r2SCAN meta-GGA gives Mn2CaSb2 (P-3m1, No. 164) a ρ of 4.95 g/cm³ and a cohesion energy of 3.37 eV per atom.
DFT (PBE) gives AlMnSi (P4/nmm, No. 129) a ρ of 4.97 g/cm³ and a cohesion energy of 4.38 eV per atom.
r2SCAN meta-GGA predicts that WHfN2 (P-6m2, No. 187) has a density of states within about 0.2 eV of the Fermi energy of 0.113 states/eV per atom, a Hill-averaged shear modulus G_H of 209.0 GPa, a Young's modulus (Voigt–Reuss–Hill average) of 513.4 GPa, an elastic stiffness constant C11 of 604.8 GPa, an elastic stiffness constant C12 of 183.1 GPa and an elastic stiffness constant C13 of 156.0 GPa.
r2SCAN meta-GGA predicts that V-phase AlSc2Si2 has a formation energy from the elements of -0.7 eV per atom.
r2SCAN meta-GGA predicts that Cu2Ca3LiAs3 (Amm2, No. 38) has a ρ of 4.56 g/cm³, an E_hull (compound itself excluded from the hull) of 70 meV atom⁻¹ and a cohesion energy of 3.66 eV per atom.
DFT-LDA predicts that a 2D form of bismuth telluride (bilayer, 0° twist, Te atop Te) has an ionization energy of 5.3 eV.
Experiment gives unstrained LiBaF3 (Pm-3m) a band gap of 9.8 eV. GW (G0W0@PBE) gives inverse perovskite lithium barium fluoride (under uniaxial strain of +1% in the [001] direction) a calculated band gap of 9.8 eV.
r2SCAN meta-GGA gives InZnLu (P6_3mc, No. 186) a ρ of 9.18 g/cm³, an E_hull (compound itself excluded from the hull) of -52 meV atom⁻¹, a cohesion energy of 3.23 eV per atom and an electronic density of states at the Fermi level N(E_F) of 0.15 per eV per atom.
DFT (PBE) predicts that Pb2KF5 (I4/mcm, No. 140) has an average volume per atom of 19 Å^3/atom.
PET-OMat-S (machine-learned potential) gives NbTi2Hf3N6 (Amm2, No. 38) (strained +1.12% in shear between [001] and [010]) an energy relative to the unstrained structure of 0.603 meV atom⁻¹ and a σ_shear of 1.627 GPa.
r2SCAN meta-GGA gives TlHgY (P-3m1, No. 164) a net magnetic moment μ of 0.0 μB per atom.
DFT (PBEsol) predicts that HfTaC2 (R-3m, No. 166) has a θ_D from elastic constants of 582.6 K.
r2SCAN meta-GGA gives Cu4Y2Ca (Immm, No. 71) a ρ of 5.39 g/cm³, an E_hull (compound itself excluded from the hull) of 47 meV atom⁻¹, a cohesion energy of 3.86 eV per atom and an electronic density of states at the Fermi level N(E_F) of 0.73 per eV per atom.
r2SCAN+rVV10 predicts that ZnCdLi2Sb2 (I-42d, No. 122) has an average volume per atom of 23 Å^3/atom.
PET-MAD, in a cluster expansion on structures that the potential relaxed and DFT didn't gives RhRuP2 (P2_1/m, No. 11) (pair: Rh Ru) an antisite fraction at 1000 K from an MLIP-based cluster expansion of 50 % and an ordering energy from an MLIP-based cluster expansion of -3 meV atom⁻¹.
In the lab, TiAl (phase not stated) shows a resistivity of 48.5 μΩ cm (fused sample). DFT (PBEsol) predicts that gamma-titanium aluminide has a lowest Γ-point phonon frequency excluding acoustic modes (imaginary reported as negative) of 271.6 cm-1, an ab-plane electron-phonon resistivity at 300 K of 16.65 μΩ·cm, a c-axis resistivity due to electron-phonon scattering at 300 K of 30.89 μΩ·cm, a dimensionless electron–phonon coupling λ_el-ph of 0.435 and an electron mean free path at 300 K of 5.133 nm.
DFT-LDA gives a sheet of In2TeSe (P63mc) (2 layers) an energy of cleavage of 0.2 J m-2.
r2SCAN meta-GGA gives AlAuSc (P-6m2, No. 187) (spin polarisation off) a ρ of 8.00 g/cm³, a cohesion energy of 4.46 eV per atom and an electronic density of states at the Fermi level N(E_F) of 0.351 per eV per atom.
HSE06 hybrid DFT predicts that the (11-20) facet of Al5P3As2 (R3m, No. 160) (7.9 Å thin film) has a calculated minimum vertical band gap of 2.186 eV.
DFT-LDA predicts that a 2D form of rhombohedral bismuth selenide (R-3m, No. 166) (2-layer) has an energy of cleavage of 0.3 J m-2.
HSE06 hybrid DFT gives PuAsSe (P4/nmm, No. 129) a ρ of 9.55 g/cm³.
r2SCAN+U gives K2MnVCl6 (R-3) a highest magnetic moment on any atom of 4.49 μ_B, a magnetization of 0.38 T and an energy gain of the FM state over the most stable alternative spin configuration of 2 meV per magnetic atom.
r2SCAN meta-GGA gives NaCa4As3 (P1) (gap: HSE06, wavelength: 589, thickness: 500) a calculated Kane parameter E_p for the transition across the lowest direct bandgap of 1.44 eV.
DFT (PBEsol) predicts that HfTiO4 (Pc) (-1.5% biaxial strain in the (010) plane) has an energy relative to the unstrained structure of 6.912 meV atom⁻¹ and a ⟨σ_∥⟩ (tension positive) of -6.775 GPa.
DFT (PBEsol) predicts that TiCrAs2 (P-3m1) has a ρ of 6.38 g/cm³ and an electronic density of states at the Fermi level N(E_F) of 0.52 per eV per atom.
r2SCAN+D3(BJ) gives a 2D form of Sn3SSe5 (Cm, No. 8) (1 layer thick) an energy of cleavage of 0.3 J m-2.
PBE+D3(BJ) gives a 2D form of Mo2S3Se (Cm, No. 8) (2-layer) an energy of cleavage of 0.6 J m-2.
HSE06 hybrid DFT gives Hg5Na6O8 (C2/m, No. 12) a calculated minimum direct energy gap of 2.64 eV.
DFT (PBEsol) gives the (100) facet of RuPbO4 (P-42_1m, No. 113) (9.5 Å thin film) a density of states within about 0.2 eV of the Fermi energy of 0.437 states/eV per atom.
r2SCAN meta-GGA predicts that niobium dioxyfluoride (Cc, No. 9) has an average volume per atom of 15 Å^3/atom.
revTPSS gives GeS (P-6m2) a density of states within about 0.2 eV of the Fermi energy of 0.276 states/eV per atom and a Fermi velocity averaged over the Fermi surface of 8.302 10⁵ m/s.
DFT (PBEsol) predicts that BeCdSSe (P3m1, No. 156) has a CBM effective mass of 0.18 m0.